* low-temperature La2WO6, La-site Mg, Wyckoff position 4a (0.24, 0.05, 0.17): r2SCAN with HSE06 band edges (-/+) charge transition level above the VBM 1.45 eV, (-/+) charge transition level below the CBM 3.30 eV
* Ba4PdP2 (I-42d): r2SCAN+rVV10 (remark: without LO-TO splitting) maximum zone-center phonon frequency (no LO-TO splitting) 221 cm-1
* VCoNi2 (P4/mmm): r2SCAN Co quadrupolar coupling magnitude 15.2 MHz, maximum cobalt nuclear quadrupole resonance (NQR) frequency 3.26 MHz, principal EFG component V_zz at the Ni site -2.57 ×10²¹ V/m², electric field gradient asymmetry η at the nickel nucleus 0.40, Ni quadrupolar coupling magnitude 10.1 MHz, maximum nickel nuclear quadrupole resonance (NQR) frequency 5.17 MHz
* LaCoSn2Bi (P4/mmm): r2SCAN+rVV10 real relative permittivity (n² − k²) at 633 nm -2.8, ε_2 at 633 nm 28